Task: estimate the r²SCAN result for La3RhO (Pnma).
Answer: formation energy per atom -1.6 eV atom⁻¹

Task: estimate the r²SCAN shifted to the HSE06 gap result for Ca2YAgS4 (P2/m).
Answer: refractive index in the long-wavelength limit 2.32, clamped-ion dielectric permittivity ε(∞) 5.39, n(589 nm) 2.44, zero-frequency electronic birefringence Δn(0) 0.046, Δn(589 nm) 0.059 and direct optical absorption onset E_onset at 1 μm⁻¹ 3.21 eV

Q: What does r²SCAN+rVV10 give for Zr2Br3Cl3 (P-62m) (at 300 K)?
A: The median v_g (heat carriers, highest-κ direction) is 3.3 km/s and the median lifetime of heat-carrying phonons along the direction of highest thermal conductivity is 3.8 ps.

Task: estimate the r²SCAN result for a (111)-oriented YRuGa3 surface (Pm-3m) (terminated by 3 Ga over Ga).
Answer: vacuum work function 4.4 eV